We ran r²SCAN on ordered Hf$_{0.5}$Ti$_{0.5}$Si in Pmn2$_{1}$ and found that its energy above hull is 11 meV/atom, its cohesive energy is 5.91 eV/atom, its states at Fermi level is 0.23 per eV per atom, its unenhanced Sommerfeld coefficient is 1.06 mJ/(mol K²), its density is 7.40 g/cm³ and its formation energy with spin-orbit coupling is -0.819 eV/atom.

When Sc$_{3}$AgGa$_{3}$ in C2/m is calculated with r²SCAN, the energy above hull is 28 meV/atom, the cohesive energy is 3.92 eV/atom, the states at Fermi level is 0.66 per eV per atom, the unenhanced Sommerfeld coefficient is 10.92 mJ/(mol K²) and the density is 5.52 g/cm³.

We ran r²SCAN on Ca$_{2}$AuZn in Amm2 and found that its energy above hull is 21 meV/atom, its cohesive energy is 2.83 eV/atom, its states at Fermi level is 0.63 per eV per atom, its unenhanced Sommerfeld coefficient is 5.92 mJ/(mol K²), its density is 5.54 g/cm³ and its formation energy with spin-orbit coupling is -0.578 eV/atom.

We ran r²SCAN on Y$_{2}$MgPt$_{4}$Al$_{3}$ in P$\bar{4}$m2 and found that its energy above hull is 45 meV/atom, its cohesive energy is 5.47 eV/atom, its states at Fermi level is 0.47 per eV per atom, its unenhanced Sommerfeld coefficient is 11.1 mJ/(mol K²), its density is 9.53 g/cm³ and its formation energy with spin-orbit coupling is -1.114 eV/atom.

We ran r²SCAN on Mg$_{3}$In$_{7}$ in C2/m and found that its energy above hull is 18 meV/atom, its cohesive energy is 2.27 eV/atom, its states at Fermi level is 0.37 per eV per atom, its unenhanced Sommerfeld coefficient is 8.7 mJ/(mol K²) and its density is 6.07 g/cm³.

When Ti3W in Cmcm is calculated with r²SCAN, the energy above hull is 101 meV/atom, the cohesive energy is 5.43 eV/atom, the states at Fermi level is 1.41 per eV per atom, the unenhanced Sommerfeld coefficient is 13.24 mJ/(mol K²), the density is 8.22 g/cm³ and the formation energy with spin-orbit coupling is 0.082 eV/atom.

When RhCuZnGa in Pmmm is calculated with r²SCAN, the energy above hull is 62 meV/atom, the cohesive energy is 3.78 eV/atom, the states at Fermi level is 0.51 per eV per atom, the unenhanced Sommerfeld coefficient is 4.76 mJ/(mol K²) and the density is 9.53 g/cm³.

We ran r²SCAN on Sr$_{9}$In$_{3}$N$_{2}$ in P$\bar{3}$m1 and found that its energy above hull is 0.0 meV/atom, its cohesive energy is 2.94 eV/atom, its states at Fermi level is 0.12 per eV per atom, its unenhanced Sommerfeld coefficient is 4.1 mJ/(mol K²) and its density is 4.19 g/cm³.